Simulation summary

ordered Sn$_{0.25}$Si$_{0.5}$Ge$_{0.25}$ [Cm, No. 8]
functional: HSE06
energy of mixing from Si3Ge and Sn3Ge in the C2/m structure: 64.67 meV/atom